BaMg2P2 (space group P-3m1) was studied in r²SCAN, where its heat of formation equals -1.1 eV atom⁻¹.
Within PET-OMAD-S (machine-learned potential), Al3P2N (space group P3m1) is found to have a heat of formation of -0.6 eV atom⁻¹.